Computed values

* Sc₃Co₂Sn₄ [#12]: DFT (r2SCAN) plasma frequency 2.09 eV, rms Fermi velocity 2.75 ×10⁵ m/s, resistivity times mean free path 33.8 ×10⁻¹⁶ Ω m², lowest plasma frequency 1.88 eV, highest plasma frequency 2.40 eV, resistivity times mean free path along best axis 26.7 ×10⁻¹⁶ Ω m²